With r2SCAN, we obtain for SnAu4AgMg2 (R-3m, no. 166) a magnesium electric field gradient (Vzz) of 0.36 ×10²¹ V/m², an asymmetry parameter η of the Mg EFG tensor of 0.00, an absolute value of the nuclear quadrupole coupling constant of magnesium of 1.72 MHz, a frequency of the uppermost Mg NQR line of 0.515 MHz, a silver electric field gradient (Vzz) of -1.06 ×10²¹ V/m² and an asymmetry parameter η of the Ag EFG tensor of 0.00.
With HSE06, we obtain for NbTe2 (niobium(IV) telluride) (P-6m2, no. 187) a largest magnitude of the magnetisation integrated over one Nb-centred atomic sphere of 0.70 Bohr magnetons.